{"compound": "high-temperature clinoenstatite (magnesium metasilicate)", "system": "Al-on-Si substitution", "method": "r2SCAN with HSE06 band edges", "number of unpaired spins in charge state +2": 1, "number of unpaired spins in charge state +1": 0.00, "number of unpaired spins in charge state 0": 1, "number of unpaired spins in charge state -1": 0.00}
{"compound": "Sc2CF2", "space_group": "P-3m1", "system": "Zr-on-Sc substitution", "method": "r2SCAN+rVV10 with HSE06 band edges", "number of unpaired spins in charge state +1": 0.00, "number of unpaired spins in charge state 0": 1}
{"compound": "DyBa2SbO6", "space_group": "Fm-3m", "system": "vacancy on the Ba sublattice", "method": "r2SCAN with HSE06 band edges", "remark": "further charges may be stable", "number of unpaired spins in charge state -1": 1, "number of unpaired spins in charge state -2": 0.00}
{"compound": "barium orthovanadate", "space_group": "R-3m", "system": "W-on-vanadium substitution", "method": "r2SCAN with HSE06 band edges", "remark": "further charges may be stable", "number of unpaired spins in charge state +1": 0.00, "number of unpaired spins in charge state 0": 1}
{"compound": "ordered W0.5Mo0.5O3", "space_group": "Amm2", "system": "antisite W on the Mo sublattice", "method": "r2SCAN with HSE06 band edges", "number of unpaired spins in charge state +3": 1, "number of unpaired spins in charge state +2": 0.00, "number of unpaired spins in charge state 0": 0.00}
{"compound": "V2ZrCaO8", "space_group": "I-4m2", "system": "vacancy on the Ca sublattice", "method": "r2SCAN with HSE06 band edges", "remark": "further charges may be stable", "number of unpaired spins in charge state +4": 0.00, "number of unpaired spins in charge state +3": 1, "number of unpaired spins in charge state 0": 0.00, "number of unpaired spins in charge state -2": 0.00}
{"compound": "Cu2MoS4", "space_group": "P-42m", "system": "interstitial S", "method": "r2SCAN+rVV10 with HSE06 band edges", "number of unpaired spins in charge state +1": 1, "number of unpaired spins in charge state 0": 0.00, "number of unpaired spins in charge state -1": 1}
{"compound": "GeTe2O6", "space_group": "P21/c", "system": "C-on-O substitution, Wyckoff position 4e at (0.29, 0.15, 0.99)", "method": "r2SCAN with HSE06 band edges", "number of unpaired spins in charge state +4": 0.00, "number of unpaired spins in charge state +2": 0.00, "number of unpaired spins in charge state +1": 1, "number of unpaired spins in charge state 0": 0.00, "number of unpaired spins in charge state -1": 1, "number of unpaired spins in charge state -2": 0.00}
{"compound": "scheelite-type yttrium orthovanadate", "space_group": "I41/a", "system": "antisite vanadium on the Y sublattice", "method": "r2SCAN with HSE06 band edges", "number of unpaired spins in charge state +2": 0.00, "number of unpaired spins in charge state +1": 1, "number of unpaired spins in charge state 0": 2, "number of unpaired spins in charge state -1": 3}
{"compound": "Ca2MgWO6", "space_group": "P21/c", "system": "interstitial H", "method": "r2SCAN with HSE06 band edges", "remark": "further charges may be stable", "number of unpaired spins in charge state +1": 0.00, "number of unpaired spins in charge state 0": 1}
{"compound": "Zn3TeSe2", "space_group": "Cc", "system": "Fe-on-Zn substitution, 4a site at (0.03, 0.41, 0.02)", "method": "r2SCAN+rVV10 with HSE06 band edges", "number of unpaired spins in charge state +1": 5, "number of unpaired spins in charge state 0": 4, "number of unpaired spins in charge state -1": 3}
{"compound": "γ-bismuth tungstate", "system": "antisite W on the Bi sublattice, 4a site at (0.02, 0.58, 0.49)", "method": "r2SCAN with HSE06 band edges", "remark": "further charges may be stable", "number of unpaired spins in charge state +3": 0.00, "number of unpaired spins in charge state +2": 1}